BaFe(PO4)2 (C2/m) was studied in r2SCAN+U, where its hull distance equals 57 meV/atom, its density of states at the Fermi energy equals 0.24 per eV per atom, its band value of the electronic specific heat coefficient equals 6.8 mJ/(mol K²) and its density equals 3.93 g/cm^3.
Within r2SCAN, BaCoAl4 (Pmma) is found to have a hull distance of 60 meV/atom, an E_coh of 3.86 eV/atom, a density of states at the Fermi energy of 0.44 per eV per atom, a band value of the electronic specific heat coefficient of 6.18 mJ/(mol K²) and a density of 4.10 g/cm^3.
Within r2SCAN, hexagonal Bi2RuHf6 (P-62m) is found to have a hull distance of 22 meV/atom, an E_coh of 5.76 eV/atom, a density of states at the Fermi energy of 0.60 per eV per atom, a band value of the electronic specific heat coefficient of 12.78 mJ/(mol K²), a density of 13.44 g/cm^3 and a formation energy with SOC of -0.295 eV/atom.
monoclinic Pt2Rh5Ni2 (C2/m) was studied in r2SCAN, where its hull distance equals 41 meV/atom, its E_coh equals 5.34 eV/atom, its density of states at the Fermi energy equals 1.06 per eV per atom, its band value of the electronic specific heat coefficient equals 22.50 mJ/(mol K²), its density equals 13.88 g/cm^3 and its formation energy with SOC equals -0.018 eV/atom.
monoclinic PdBa3P (P21/c) was studied in r2SCAN+rVV10, where its hull distance equals 33 meV/atom, its E_coh equals 3.77 eV/atom, its density of states at the Fermi energy equals 0.38 per eV per atom, its band value of the electronic specific heat coefficient equals 4.50 mJ/(mol K²) and its density equals 5.22 g/cm^3.
FeBe12 (I4/mmm) was studied in r2SCAN, where its hull distance equals 45 meV/atom, its E_coh equals 3.87 eV/atom, its density of states at the Fermi energy equals 0.20 per eV per atom, its band value of the electronic specific heat coefficient equals 6.1 mJ/(mol K²) and its density equals 2.58 g/cm^3. When it is measured, the density is 2.446 g/cm³ (X-ray density).
Within r2SCAN, tetragonal GaIrNiV (I-4m2) is found to have a hull distance of 28 meV/atom, an E_coh of 5.30 eV/atom, a density of states at the Fermi energy of 0.29 per eV per atom, a band value of the electronic specific heat coefficient of 2.72 mJ/(mol K²), a density of 11.95 g/cm^3 and a formation energy with SOC of -0.471 eV/atom.
Within r2SCAN, trigonal Pt2PdYGe2 (P-3m1) is found to have a hull distance of 29 meV/atom, an E_coh of 5.42 eV/atom, a density of states at the Fermi energy of 0.37 per eV per atom, a band value of the electronic specific heat coefficient of 5.16 mJ/(mol K²), a density of 11.44 g/cm^3 and a formation energy with SOC of -0.846 eV/atom.
Within r2SCAN, trigonal ZnRh2Ti3 (P-3m1) is found to have a hull distance of 86 meV/atom, an E_coh of 4.98 eV/atom, a density of states at the Fermi energy of 0.79 per eV per atom, a band value of the electronic specific heat coefficient of 11.16 mJ/(mol K²) and a density of 7.59 g/cm^3.
Within r2SCAN, tetragonal Ni3MnY2Ge4 (P-4m2) is found to have a hull distance of 1 meV/atom, an E_coh of 4.78 eV/atom, a density of states at the Fermi energy of 0.36 per eV per atom, a band value of the electronic specific heat coefficient of 8.5 mJ/(mol K²) and a density of 7.14 g/cm^3.
Within r2SCAN, monoclinic Pd4TiHf2P4 (Pm) is found to have a hull distance of 19 meV/atom, an E_coh of 5.28 eV/atom, a density of states at the Fermi energy of 0.10 per eV per atom, a band value of the electronic specific heat coefficient of 2.6 mJ/(mol K²), a density of 8.95 g/cm^3 and a formation energy with SOC of -0.967 eV/atom.
Within r2SCAN, triclinic V2Nb4Ti3 (P-1) is found to have a hull distance of 68 meV/atom, an E_coh of 5.41 eV/atom, a density of states at the Fermi energy of 1.31 per eV per atom, a band value of the electronic specific heat coefficient of 27.81 mJ/(mol K²) and a density of 6.71 g/cm^3.
Within r2SCAN, Sr2Ag3Al4Sn (P-4m2) is found to have a hull distance of 69 meV/atom, an E_coh of 3.27 eV/atom, a density of states at the Fermi energy of 0.38 per eV per atom, a band value of the electronic specific heat coefficient of 9.0 mJ/(mol K²), a density of 5.33 g/cm^3 and a formation energy with SOC of -0.292 eV/atom.
Within r2SCAN, tetragonal Al2V2Ti (P4/mbm) is found to have a hull distance of 174 meV/atom, an E_coh of 4.43 eV/atom, a density of states at the Fermi energy of 0.60 per eV per atom, a band value of the electronic specific heat coefficient of 7.10 mJ/(mol K²) and a density of 4.39 g/cm^3.
Sc2Cu4Be3 (Fmmm) was studied in r2SCAN, where its hull distance equals 0.0 meV/atom, its E_coh equals 4.13 eV/atom, its density of states at the Fermi energy equals 0.51 per eV per atom, its band value of the electronic specific heat coefficient equals 10.80 mJ/(mol K²) and its density equals 5.47 g/cm^3.
hexagonal Zn6Ba2Ge3 (P-62m) was studied in r2SCAN, where its hull distance equals 39 meV/atom, its E_coh equals 2.59 eV/atom, its density of states at the Fermi energy equals 0.23 per eV per atom, its band value of the electronic specific heat coefficient equals 5.9 mJ/(mol K²) and its density equals 6.22 g/cm^3.